DFT results

monoclinic intermetallic Mg₂PdAu₂ (#12) was studied in r²SCAN, where its interband ε2 (3 eV) equals 6.8 and its interband ε2 (5 eV) equals 4.3.